First-principles data

crystal & symmetry & system & theory & result & expt. \\
\hline
Mn2Fe2Ni & I4mm & +1% uniaxial strain along [001] & MEAM (force field) & lowest optical phonon at the zone centre (negative if imaginary) 91.23 cm⁻¹ & - \\
CaAsN & P2$_1$/m, #11 & - & DFT (PBEsol) & lowest optical phonon at the zone centre (negative if imaginary) 83.04 cm⁻¹ & - \\
Ti$_2$Co$_3$Al & Cmmm, #65 & - & DFT (PBEsol) & lowest optical phonon at the zone centre (negative if imaginary) 141.2 cm⁻¹ & - \\
Ti$_3$Mo$_3$Ge$_2$Si & P$\bar{6}$2m, #189 & -2% uniaxial strain along [0001] & HSE06 hybrid DFT & lowest optical phonon at the zone centre (negative if imaginary) 133.4 cm⁻¹ & - \\
Hf2SiO & P63/mmc & - & DFT (PBEsol) & lowest optical phonon at the zone centre (negative if imaginary) 60.59 cm⁻¹ & - \\
NiAg$_3$ & Pm$\bar{3}$m, #221 & - & DFT (PBEsol) & lowest optical phonon at the zone centre (negative if imaginary) 119.8 cm⁻¹ & - \\
PtB & P6$_3$/mmc, #194 & - & PBEsol+SOC & lowest optical phonon at the zone centre (negative if imaginary) 119.4 cm⁻¹ & - \\
YAlF$_6$ & Fm$\bar{3}$m, #225 & -3% biaxial strain in the (001) plane & r2SCAN meta-GGA & lowest optical phonon at the zone centre (negative if imaginary) -118.9 cm⁻¹; mean electronic relative permittivity 1.904; long-wavelength refractive index (mean over directions) 1.380; birefringence (extraordinary less ordinary index) 0.003 & - \\
Hf$_4$AgZn & P4/mmm, #123 & - & DFT (PBEsol) & lowest optical phonon at the zone centre (negative if imaginary) 63.97 cm⁻¹; resistivity from phonons at 300 K (in the basal plane) 40.20 μΩ cm; resistivity from phonons at 300 K (along c) 62.51 μΩ cm; electron-phonon coupling constant λ 0.406; electrons' mean free path at 300 K 4.390 nm & - \\
hcp Ni & P63/mmc & - & EAM (force field) & lowest optical phonon at the zone centre (negative if imaginary) 137.5 cm⁻¹ & - \\
delta-GaSe & - & -2% uniaxial strain along [11-20] & rVV10 & lowest optical phonon at the zone centre (negative if imaginary) 11.83 cm⁻¹ & - \\
Ba$_4$TeSI$_2$ & P2/m, #10 & - & r2SCAN meta-GGA & lowest optical phonon at the zone centre (negative if imaginary) 45.16 cm⁻¹ & - \\
HfTa$_2$WO$_{10}$ & P4mm, #99 & +1.8% shear strain between [110] and [001] & HSE06 hybrid DFT & lowest optical phonon at the zone centre (negative if imaginary) 50.75 cm⁻¹ & - \\
RbHS & Cmcm, #63 & at 3 GPa, started as Cmcm & r2SCAN meta-GGA & lowest optical phonon at the zone centre (negative if imaginary) 53.85 cm⁻¹; mean electronic relative permittivity 3.058; long-wavelength refractive index (mean over directions) 1.749 & - \\
6H-Ba$_4$Ta$_2$O$_9$ & P6$_3$/m, #176 & - & r2SCAN meta-GGA & lowest optical phonon at the zone centre (negative if imaginary) 37.77 cm⁻¹; mean electronic relative permittivity 3.634; long-wavelength refractive index (mean over directions) 1.906; birefringence (extraordinary less ordinary index) -0.103 & - \\
AlSnTe$_3$ & P$\bar{3}$1m, #162 & on the lattice of AlGeTe3 & r2SCAN+rVV10 & lowest optical phonon at the zone centre (negative if imaginary) 21.89 cm⁻¹ & - \\
Ruddlesden-Popper Ba$_2$SnO$_4$ & I4/mmm, #139 & +3% shear strain between [001] and [100] & r2SCAN meta-GGA & lowest optical phonon at the zone centre (negative if imaginary) 90.48 cm⁻¹ & - \\
PdAl2 & P-62m & - & DFT (PBEsol) & lowest optical phonon at the zone centre (negative if imaginary) 29.69 cm⁻¹; resistivity from phonons at 300 K (in the basal plane) 21.98 μΩ cm; resistivity from phonons at 300 K (along c) 28.18 μΩ cm; electron-phonon coupling constant λ 0.634; electrons' mean free path at 300 K 7.849 nm & - \\
Ag3As11 & Cm & - & HSE06 hybrid DFT & lowest optical phonon at the zone centre (negative if imaginary) 38.47 cm⁻¹ & - \\
NbPt & P2/m, #10 & - & HSE06 hybrid DFT & lowest optical phonon at the zone centre (negative if imaginary) 88.70 cm⁻¹ & - \\
Rb3WO3F3 & R3 & +1.5% shear strain between [1-100] and [11-20] & DFT (PBEsol) & lowest optical phonon at the zone centre (negative if imaginary) 52.98 cm⁻¹; mean electronic relative permittivity 2.538; long-wavelength refractive index (mean over directions) 1.593 & - \\
K2Mg3SnP4 & C222 & - & r2SCAN meta-GGA & lowest optical phonon at the zone centre (negative if imaginary) 51.44 cm⁻¹; mean lattice thermal conductivity at 300 K 1.494 W/(m K); mean lattice thermal conductivity at 300 K with a single isotope of each element 1.515 W/(m K) & - \\
Al$_2$CTe & I$\bar{4}$2d, #122 & - & PET-OMat-S (machine-learned potential) & lowest optical phonon at the zone centre (negative if imaginary) 116.6 cm⁻¹; mean lattice thermal conductivity at 300 K 16.06 W/(m K); lattice thermal conductivity across the c axis at 300 K 15.92 W/(m K); lattice thermal conductivity along the c axis at 300 K 16.35 W/(m K); mean lattice thermal conductivity at 300 K with a single isotope of each element 17.03 W/(m K) & - \\
Ti2RuCu & Fm-3m & - & BEEF-vdW & lowest optical phonon at the zone centre (negative if imaginary) 140.3 cm⁻¹ & - \\
In$_2$NP & P3m1, #156 & +0.75% biaxial strain in the (0001) plane & DFT (PBEsol) & lowest optical phonon at the zone centre (negative if imaginary) 40.28 cm⁻¹ & - \\
HfZr$_2$N$_3$ & P2$_1$/m, #11 & - & r2SCAN meta-GGA & lowest optical phonon at the zone centre (negative if imaginary) 113.8 cm⁻¹ & - \\
Ba2SeH2 & I4/mmm & +0.5% biaxial strain in the (100) plane & PET-OMat-S+D3(BJ) (machine-learned potential) & lowest optical phonon at the zone centre (negative if imaginary) 67.80 cm⁻¹ & - \\
Ca$_2$Ni$_3$As & R$\bar{3}$m, #166 & - & r2SCAN meta-GGA & lowest optical phonon at the zone centre (negative if imaginary) 106.7 cm⁻¹ & - \\
PtPd$_3$Bi$_8$ & R$\bar{3}$, #148 & - & PET-OMAD-S (machine-learned potential) & lowest optical phonon at the zone centre (negative if imaginary) 35.06 cm⁻¹ & - \\
ZrTi$_2$CuN & P4/mmm, #123 & - & DFT (PBEsol) & lowest optical phonon at the zone centre (negative if imaginary) 104.9 cm⁻¹ & - \\
CdGa$_2$Se$_4$ & P$\bar{4}$2m, #111 & - & r2SCAN meta-GGA & lowest optical phonon at the zone centre (negative if imaginary) 59.63 cm⁻¹; mean electronic relative permittivity 6.584; long-wavelength refractive index (mean over directions) 2.566 & CdGa2Se4 (I-4): electronic permittivity 6.7 (in the basal plane) \\
PbNb$_2$GaSb$_2$ & P$\bar{4}$m2, #115 & on the lattice of GeNb2GaSb2 & PET-OMat-S (machine-learned potential) & lowest optical phonon at the zone centre (negative if imaginary) 80.31 cm⁻¹ & - \\